r²SCAN+U gives MgRh2TiO6 [No. 146] a conventional cell volume (hexagonal axes, 30 atoms) of 313.2 Å³. r2SCAN meta-GGA gives zinc(II) oxide [No. 160] a conventional cell volume (hexagonal axes, Z = 9) of 213.9 Å³. r²SCANh gives Ba8Ca7La8Bi8SnO48 [No. 12] a conventional cell volume of 2450 Å³, a number of formula units Z of 2 and a volume per atom of 15.31 Å³. PET-OMAD-S+D3(BJ) (machine-learned potential) predicts that spinel Y2CaS4 has a conventional cell volume (56 atoms) of 1423 Å³ and a volume per atom of 25.42 Å³. PET-OMat-S (machine-learned potential) gives Co8Ge [No. 139] a conventional cell volume of 199.9 Å³ and a number of formula units Z of 2. HSE06+D3 gives NbBr5 [P-1] a conventional cell volume (Z = 2) of 358.0 Å³ and a volume per atom of 29.83 Å³. AM05 predicts that LaZrAg2Sb2 [P-3m1] has a conventional cell volume of 137.2 Å³ and a number of formula units Z of 1. r²SCAN+rVV10 predicts that half-Heusler ThRhSb has a conventional cell volume (Z = 4) of 298.0 Å³. GAM predicts that AgAuCdSiS4 [No. 82] has a conventional cell volume of 378.1 Å³ and a number of atoms in the cell of 16. SevenNet-l3i5 (machine-learned potential) gives SrScSi4 [No. 119] a conventional cell volume (12 atoms) of 244.8 Å³. r²SCAN+D3(BJ)-ATM predicts that TiV2Si6 [No. 21] has a conventional cell volume of 230.5 Å³ and a number of formula units Z of 2. r²SCAN+D3(BJ) gives C10H6P4O4 [Fmmm] a conventional cell volume (Z = 4) of 1307 Å³. r²SCAN+SOC predicts that ScHfGe4 [No. 6] has a conventional cell volume (6 atoms) of 108.2 Å³. r2SCAN meta-GGA gives Ti3SnO [No. 63] a conventional cell volume of 296.2 Å³ and a number of atoms in the cell of 20. r2SCAN meta-GGA predicts that NaPCO [No. 160] (remark: doubtful) has a conventional cell volume (hexagonal axes, 12 atoms) of 242.6 Å³. r²SCAN+U gives NiMn2PtO6 [No. 65] a conventional cell volume (Z = 2) of 205.8 Å³ and a volume per atom of 10.29 Å³.